Calculated properties

At the r2SCAN level, MgGe(PO4)2 (C2/m) (at a temperature of 600 K) shows a median mean free path of heat-carrying phonons of 11 nm, a median heat-carrier speed of 4.2 km/s and a median relaxation time of heat-carrying phonons of 2.4 ps.
According to r2SCAN, Mg2Pd9Bi (P4/mmm) has a real relative permittivity (n² − k²) at 633 nm of -7.5 and an imaginary part of the dielectric constant at a wavelength of 633 nm of 26.
At the r2SCAN level, CaNiIO6 (P312) shows an electric field gradient (EFG) V_zz at calcium nuclei of -2.16 ×10²¹ V/m², a η of the EFG at Ca of 0.17, a Ca quadrupolar coupling constant C_Q (absolute value) of 2.13 MHz, a Ca NQR frequency ν_NQR (highest line) of 0.454 MHz, an electric field gradient (EFG) V_zz at nickel nuclei of -9.07 ×10²¹ V/m² and a η of the EFG at Ni of 0.89.
At the SevenNet-l3i5 (machine-learned potential) level, Sc3AgAl2 (P4/mmm) shows an elastic tensor component C44 of 40.46 GPa, a Voigt-Reuss-Hill Poisson ratio ν_VRH of 0.400, a v_L (polycrystal) of 4.792 km/s, a polycrystalline transverse sound velocity of 1.956 km/s and a Debye temperature (elastic) of 243.9 K.
According to r2SCAN with HSE06 band edges, Al on C's site in ScAl3C3 (P63/mmc) (site 4f at 1/3 2/3 0.09, in the growth that favours it most) (remark: further charges may be stable) has a ΔH_f (E_F = E_VBM + E_g/2) of 4.51 eV.
At the r2SCAN+U+rVV10 level, C2H6MnO6S (Fddd) shows a b-axis hole mass m_h,b of 15 m_e, a m_h* along c of 26 m_e and a hole mass along the a-axis of 42 m_e.
At the r2SCAN level, V2IrGa (Immm) shows a worst-axis resistivity scaling figure of merit ρ_0 × λ of 35.8 ×10⁻¹⁶ Ω m².
At the r2SCAN+U level, BaFe2Nb2(PO4)6 (R3) shows a B/G ratio of 1.18, a longitudinal sound velocity of 6.01 km/s, a transverse speed of sound of 3.79 km/s, a mean acoustic wave velocity of 4.17 km/s, a Θ_D of 520 K and a κ_min of 1.3 W m-1 K-1.
According to DD-RSH-CAM, hydrogen at an interstitial site in BaHgSe2 (Pmc21) has a (+/-) thermodynamic transition level above the valence band edge of 1.50 eV and a (+/-) thermodynamic transition level below the conduction band edge of 0.40 eV.
At the r2SCAN level, YZrZn4 (Pmmm) shows an unscreened Drude ħω_p of 4.23 eV, an unscreened plasma energy (minimum over polarisation directions) of 3.54 eV, an energy of the lowest-lying plasmon of 14.33 eV, a plasmonic quality factor −ε_1/ε_2 at 633 nm of 0.37, a solar energy absorption of an opaque layer of 45 % and a VLT (10 nm film) of 40 %.
At the HSE06 level, the gallium-gallium pair (Ga_Si–Ga_Si) in 4H-SiC (P63mc) shows a binding energy E_b for E_F at the VBM (isolated defects minus complex) of 0.22 eV, a binding energy E_b for E_F at midgap (isolated defects minus complex) of -0.56 eV, a binding energy E_b for E_F at the CBM (isolated defects minus complex) of -0.56 eV and a binding energy E_b for neutral defects (isolated defects minus complex) of 0.22 eV.
According to PBEsol, Cd2Zn4Se4STe (P1) has a calculated band gap of 1.05 eV.
According to r2SCAN, LuZrSb (I4/mmm) has a calculated band gap of 0.00 eV.
At the PBEsol level, SrMg2Te3 (P-3m1) shows a bulk modulus B of 45 GPa.
At the r2SCAN+rVV10 level, Y5Bi4Se (I4/m) shows a bulk modulus B of 64 GPa.
At the HSE06 level, a magnesium vacancy in MgAl2O4 spinel (Fd-3m) shows a zero-phonon transition energy for electron capture by the q = -1 defect of 5.27 eV, a lattice relaxation energy for electron capture by the -1 charge state of 1.32 eV, an avg. phonon energy (e⁻ capture at q = -1) of 79 meV, a lower bound on the HR factor for electron capture at charge -1 of 16.6, a classical barrier for nonradiative electron capture in the -1 charge state of 2.96 eV and an emission maximum assuming radiative electron capture by a center of charge -1 of 3.95 eV.
According to r2SCAN, SrPtCuZn (R3m) (+1.6% uniaxial strain along [1-100]) has an electronic density of states near the Fermi level (within about 0.2 eV) of 0.359 states/eV per atom, a mean magnitude of the group velocity on the Fermi surface of 6.588 10⁵ m/s, a strain energy of 1.763 meV/atom and a uniaxial stress (+ tensile, − compressive) of 1.592 GPa.
According to PET-MAD-S 1.6 (machine-learned potential), Sr2Au4ZnAgAl4 (C2/m) (P = 2 GPa) has a lowest zone-center optical phonon frequency (negative if imaginary) of 37.99 1/cm.
According to r2SCAN, In3AlP2 (Ibam) (constrained to the Na3AlP2 lattice) has an average nearest-neighbor distance of 2.618 Å and an average first-shell bond length around the In site of 3.110 Å.
At the r2SCAN level, Mg2CuN (Cmcm) shows a plasma frequency ω_p of 4.10 eV, a Fermi velocity v_F (rms) of 6.56 ×10⁵ m/s, an electrical resistivity times electron MFP of 21.5 ×10⁻¹⁶ Ω m², a lowest free-carrier plasma energy of 1.61 eV, a Drude plasma energy (maximum over directions) of 5.62 eV and a ρ × λ (best axis) of 12.7 ×10⁻¹⁶ Ω m².
According to r2SCAN, Ba3Ga3Si (Imm2) has an electric field gradient (EFG) V_zz at silicon nuclei of -1.23 ×10²¹ V/m² and a η of the EFG at Si of 0.49.
According to r2SCAN with HSE06 band edges, a zirconium self-interstitial in monoclinic ZrO2 (remark: further charges may be stable) has a full width at half maximum of the emission band at 300 K for hole capture at charge +3 of 0.60 eV.
According to HSE06 + SOC, electrons in WO2(SeO3) (Cc) has a thermoelectric power at 300 K and a carrier density of 1e+18 cm⁻³ of -758 μV K⁻¹, a thermoelectric power at 300 K and a carrier density of 1e+19 cm⁻³ of -559 μV K⁻¹, a thermoelectric power at 300 K and a carrier density of 1e+20 cm⁻³ of -361 μV K⁻¹ and a thermoelectric power at 300 K and a carrier density of 1e+21 cm⁻³ of -160 μV K⁻¹.
At the r2SCAN+U+rVV10 level, CsLiMnI4 (P21/m) shows an E_hull of 48 meV/atom, a crystal density of 4.20 g cm⁻³ and a formation energy E_f calculated with spin–orbit coupling (SOC) of -1.225 eV atom⁻¹.